Simulation summary

- C2H6BaN8O4 in C2/c: r2SCAN+rVV10 energy above the hull (EAH) 204 meV atom⁻¹, E<sub>coh</sub> 4.54 eV atom⁻¹, ρ<sub>calc</sub> 2.74 g cm⁻³
- CdMnTeO6 in P-31c: r2SCAN+U energy above the hull (EAH) 0.0 meV atom⁻¹, ρ<sub>calc</sub> 6.05 g cm⁻³, energy of formation including the spin-orbit interaction -1.521 eV atom⁻¹
- CeTeI in Pmmn, No. 59: r2SCAN+rVV10 energy above the hull (EAH) 54 meV atom⁻¹, E<sub>coh</sub> 4.42 eV atom⁻¹, ρ<sub>calc</sub> 5.19 g cm⁻³, energy of formation including the spin-orbit interaction -1.639 eV atom⁻¹
- KNd(CO<sub>3</sub>)<sub>2</sub> in Pmn2<sub>1</sub>, No. 31: r2SCAN meta-GGA (remark: 4f levels left out) energy above the hull (EAH) 0.0 meV atom⁻¹, ρ<sub>calc</sub> 3.73 g cm⁻³
- h-yttrium indium oxide: r2SCAN meta-GGA energy above the hull (EAH) 4 meV atom⁻¹, E<sub>coh</sub> 5.87 eV atom⁻¹, ρ<sub>calc</sub> 5.97 g cm⁻³
- Rb<sub>2</sub>KAu<sub>3</sub>Sb<sub>2</sub> in R-3m, No. 166: r2SCAN+rVV10 energy above the hull (EAH) 26 meV atom⁻¹, E<sub>coh</sub> 2.94 eV atom⁻¹, ρ<sub>calc</sub> 6.84 g cm⁻³, energy of formation including the spin-orbit interaction -0.477 eV atom⁻¹
- C<sub>12</sub>H<sub>12</sub>NaO<sub>12</sub>Sm in C222<sub>1</sub>, No. 20: r2SCAN+rVV10 (remark: 4f levels left out) energy above the hull (EAH) 138 meV atom⁻¹, ρ<sub>calc</sub> 2.23 g cm⁻³
- gallium sesquisulfide in C2/m, No. 12: r2SCAN+rVV10 energy above the hull (EAH) 53 meV atom⁻¹, E<sub>coh</sub> 3.82 eV atom⁻¹, ρ<sub>calc</sub> 3.48 g cm⁻³ [experiment: Ga2S3 (Cc): cohesive energy = 3.92 eV per atom (heats of formation); Ga2S3 (monoclinic, wurtzite superstructure, Cc): density = 3.77 g/cm³]